Simulation summary

Eu1 F2 in Pnma by HSE06 -> electronic band gap at the HSE06 level 3.15 eV
Cs1 F5 Rb1 Y1 in C222₁ by r2SCAN, from the elastic constants -> polycrystalline longitudinal sound velocity 3.62 km/s, S-wave velocity V_S of the polycrystalline aggregate 1.84 km/s, Debye temperature θ_D calculated from elastic constants 224 K
B5H9 in I4mm by r2SCAN+rVV10 -> crystal density 0.82 g/cc, atomisation energy per atom 3.80 eV atom⁻¹; vs observed: density = 0.76 g/cm³ (tetragonal, single crystal)
1T-HfS2 in P-3m1, sheet, 5 layers by PET-OMAD-S+D3(BJ) (machine-learned potential) -> cleaving energy 0.7 J/m²